{"formula": "Ag₂NbF₈", "sg": "C2/m, no. 12", "xc": "r2SCAN+rVV10", "m(Ag) [μ_B]": 0.31}
{"formula": "HfNi₁₂Al₃", "sg": "P4/mmm, no. 123", "xc": "r²SCAN", "m(Hf) [μ_B]": -0.04}
{"formula": "RaMn₂O(PO₄)₂", "sg": "C2, no. 5", "xc": "r2SCAN+U", "m(Mn) [μ_B]": 3.29}
{"formula": "MnReF₆", "sg": "R3̄, no. 148", "xc": "r2SCAN+U", "m(Mn) [μ_B]": 4.26, "m(Re) [μ_B]": -1.47, "m(F) [μ_B]": -0.05}
{"formula": "Ce₃CuGeS₇", "sg": "P6₃, no. 173", "xc": "r²SCAN", "m(Ce) [μ_B]": 0.99}
{"formula": "Ti₄MnGa₃", "sg": "Pmm2, no. 25", "xc": "r²SCAN", "m(Mn) [μ_B]": 3.14}
{"formula": "K₅TiCl₈", "sg": "Cmmm, no. 65", "xc": "r2SCAN+U+rVV10", "m(Ti) [μ_B]": 0.84}
{"formula": "AuRhF₆", "sg": "R3̄, no. 148", "xc": "r²SCAN", "m(Au) [μ_B]": 0.82, "m(Rh) [μ_B]": 0.32, "m(F) [μ_B]": 0.12}
{"formula": "Y5Pa2O12", "sg": "C2/m", "xc": "r²SCAN", "m(Pa) [μ_B]": 0.32}
{"formula": "Ti11Ni4Ga9", "sg": "Cmmm", "xc": "r²SCAN", "m(Ni) [μ_B]": 0.04}
{"formula": "RbIn₂PuI₆", "sg": "R3, no. 146", "xc": "r2SCAN+U", "m(Pu) [μ_B]": 4.94}
{"formula": "Ca2YNi9", "sg": "R-3m", "xc": "r²SCAN", "m(Ca) [μ_B]": -0.05, "m(Y) [μ_B]": -0.07}
{"formula": "Co2CrTi3(PO4)6", "sg": "R3", "xc": "r2SCAN+U", "m(Cr) [μ_B]": 2.40}
{"formula": "TaMoO4", "sg": "I41md", "xc": "r2SCAN+U", "m(Mo) [μ_B]": 0.56}
{"formula": "K₂PuO₂Cl₄", "sg": "C2/m, no. 12", "xc": "r2SCAN+rVV10", "m(Pu) [μ_B]": 1.62, "m(O) [μ_B]": -0.10}
{"formula": "Rb₄VS₄", "sg": "P4₂/nmc, no. 137", "xc": "r2SCAN+rVV10", "m(V) [μ_B]": 0.88}